Calculated properties

r2SCAN meta-GGA run on AuCoTa in I4mm finished: shear modulus = 83.6 GPa, Young's modulus = 222 GPa, Poisson ratio = 0.33, density = 15.9 g/cm³, hydrostatic bulk modulus = 213 GPa, universal anisotropy index = 1.4
r2SCAN meta-GGA run on Ta3Ru3Pt2 in Pmmm finished: shear modulus = 125 GPa, Young's modulus = 325 GPa, Poisson ratio = 0.30, density = 16.7 g/cm³, hydrostatic bulk modulus = 277 GPa, universal anisotropy index = 0.33
r²SCAN+rVV10 run on FeCoSe4 in P2/m finished: shear modulus = 21.9 GPa, Young's modulus = 57.4 GPa, Poisson ratio = 0.31, density = 6.42 g/cm³, hydrostatic bulk modulus = 44.0 GPa, universal anisotropy index = 2.5
r2SCAN meta-GGA run on Ta4MoC4 in I4/m finished: shear modulus = 196 GPa, Young's modulus = 480 GPa
r2SCAN meta-GGA run on Sn2PtMg8 in Immm finished: shear modulus = 23.0 GPa, Young's modulus = 59.7 GPa, Poisson ratio = 0.30, density = 4.42 g/cm³, hydrostatic bulk modulus = 49.7 GPa, universal anisotropy index = 0.76
r2SCAN meta-GGA run on PdSr2O3 in Immm finished: shear modulus = 63.0 GPa, Young's modulus = 159 GPa, Poisson ratio = 0.26, density = 6.05 g/cm³, hydrostatic bulk modulus = 105 GPa, universal anisotropy index = 0.98; vs observed: density = 6.06 g/cm³ (X-ray density, X-ray powder diffraction)
r²SCAN+U run on MnBO3 in R-3 finished: shear modulus = 81.8 GPa, Young's modulus = 210 GPa, Poisson ratio = 0.28, density = 4.12 g/cm³, hydrostatic bulk modulus = 155 GPa, universal anisotropy index = 0.89
r2SCAN meta-GGA run on CoFeSi2 in Fm-3m finished: shear modulus = 89 GPa, Young's modulus = 237 GPa
r2SCAN meta-GGA run on SnSrF6 in R-3 finished: shear modulus = 8.1 GPa, Young's modulus = 13.5 GPa, Poisson ratio = -0.16, density = 3.33 g/cm³, hydrostatic bulk modulus = 1.9 GPa, universal anisotropy index = 8.9
r2SCAN meta-GGA run on Cu2Pd3Zr2 in C2/m finished: shear modulus = 54.4 GPa, Young's modulus = 147 GPa, Poisson ratio = 0.35, density = 9.46 g/cm³, hydrostatic bulk modulus = 158 GPa, universal anisotropy index = 1.7
r2SCAN meta-GGA run on PaCsO3 in Pm-3m finished: shear modulus = 73 GPa, Young's modulus = 187 GPa
r2SCAN meta-GGA run on IrFeZr in Imma finished: shear modulus = 91 GPa, Young's modulus = 236 GPa
r2SCAN meta-GGA run on AlZn3 in Pmmm finished: shear modulus = 14.0 GPa, Young's modulus = 40.0 GPa, Poisson ratio = 0.42, density = 6.23 g/cm³, hydrostatic bulk modulus = 87.3 GPa, universal anisotropy index = 22
r2SCAN meta-GGA run on ZnPd2Zr in Pmmn finished: shear modulus = 43 GPa, Young's modulus = 119 GPa
r²SCAN+rVV10 run on Ag2CdSiS4 in I-42m finished: shear modulus = 15 GPa, Young's modulus = 43 GPa
r2SCAN meta-GGA run on CaYAlO4 in R3m finished: shear modulus = 31 GPa, Young's modulus = 88 GPa